1. Ni7In2GaAs2 (space group No. 12): r²SCAN absorption of a small sphere in water (400 to 700 nm) 17 μm²/μm³, absorption of a small sphere in water (700 to 1350 nm) 3.6 μm²/μm³
2. hexagonal Al4SiC4: r²SCAN refractive indices for light polarised (across c) 2.610, refractive indices for light polarised (along c) 2.788
3. Sc3Ni7B2 (space group R-3m): r²SCAN interband ε2 (0.5 eV) 78, interband ε2 (0.75 eV) 50, interband ε2 (1 eV) 45, interband ε2 (1.25 eV) 29, interband ε2 (1.5 eV) 25, interband ε2 (2 eV) 24
4. CuInAl4Se8 (space group No. 5): r²SCAN shifted to the HSE06 gap refractive index at 589 nm (nearly perpendicular to the ab plane) 2.57, refractive index at 589 nm (along b) 2.57, refractive index at 589 nm (at 10° from a) 2.59